Simulation summary

## Mg2Pt2Zn3 [C2/m]
DFT-r2SCAN results
remark: metallic, and in good metals electrons carry most of the heat
bulk-to-shear modulus ratio: 2.44
longitudinal elastic wave velocity (vl): 4.30 km/s
transverse wave speed cT: 2.21 km/s
Debye velocity: 2.48 km/s
Debye temp.: 299 K
theoretical minimum κL: 0.80 W m⁻¹ K⁻¹